Task: estimate the r²SCAN result for HfZr$_2$Zn (P4/mmm).
Answer: enthalpy of formation -0.14 eV atom⁻¹

Task: estimate the r²SCAN result for Y$_4$NiTe (Pnma).
Answer: enthalpy of formation -0.64 eV atom⁻¹

Q: What does r2SCAN+rVV10 give for Ba$_4$AuBi$_2$As$_2$ (C2/m)?
A: The enthalpy of formation is -1.04 eV atom⁻¹.

Q: What does r²SCAN give for ordered Cd$_{0.8}$Zn$_{0.2}$S (I$\bar{4}$m2)?
A: The enthalpy of formation is -0.85 eV atom⁻¹.